Calculated properties

Calculations on monoclinic PaRb$_{2}$I$_{4}$Cl$_{2}$ [C2/m, no. 12] with r2SCAN+rVV10 yield a site moments (Pa) of 0.93 μB. With r2SCAN, we obtain for hexagonal Pt$_{2}$EuNaP$_{2}$ [P6$_{3}$/mmc, no. 194] a site moments (Eu) of 6.66 μB. With r2SCAN+rVV10, we obtain for K2Cu(C2O4)2·4H2O [P21/c] a site moments (Cu) of 0.67 μB. Calculations on 2H-silver nickelate [P6$_{3}$/mmc, no. 194] with r2SCAN+U yield a site moments (Ag) of -0.08 μB and a site moments (O) of -0.11 μB. Calculations on VCoNiZn [F-43m] with r2SCAN yield a site moments (V) of 0.29 μB, a site moments (Co) of 1.32 μB and a site moments (Ni) of 0.51 μB. With r2SCAN+rVV10, we obtain for Pu3Br3Cl4 [I-43d] a site moments (Pu) of 5.28 μB. Calculations on orthorhombic PtNiAgO$_{4}$ [Imma, no. 74] with r2SCAN+U yield a site moments (Ag) of -0.15 μB, a site moments (Ni) of 1.41 μB and a site moments (Pt) of -0.07 μB. Calculations on triclinic CuCeK$_{2}$F$_{8}$ [P$\bar{1}$, no. 2] with r2SCAN yield a site moments (Cu) of 0.73 μB. Calculations on triclinic Os$_{2}$Y$_{3}$O$_{10}$ [P$\bar{1}$, no. 2] with r2SCAN yield a site moments (Os) of 0.21 μB. Calculations on trigonal RhCdTeO$_{6}$ [P$\bar{3}$1c, no. 163] with r2SCAN yield a site moments (Rh) of 0.49 μB. Calculations on V2CeF8 [C2/m] with r2SCAN+U yield a site moments (Ce) of 0.94 μB. With r2SCAN+U, we obtain for monoclinic FeMg$_{3}$Si$_{2}$O$_{8}$ [P2$_{1}$/c, no. 14] a site moments (Fe) of 3.48 μB. Calculations on monoclinic URa$_{2}$K$_{3}$O$_{6}$ [C2/m, no. 12] with r2SCAN+U yield a site moments (U) of 0.91 μB. With r2SCAN, we obtain for Co4Ni15Zn [P4/mmm] a site moments (Zn) of -0.04 μB. Calculations on cubic Mn$_{5}$CuSe$_{8}$ [F$\bar{4}$3m, no. 216] with r2SCAN yield a site moments (Cu) of -0.16 μB. Calculations on trigonal Pt$_{2}$CeCaAs$_{2}$ [P$\bar{3}$m1, no. 164] with r2SCAN yield a site moments (Ce) of 0.86 μB.